First-principles data

## CsPO3 [Immm]
r²SCAN results
unit cell volume: 438.2 Å³
number of atoms in the cell: 20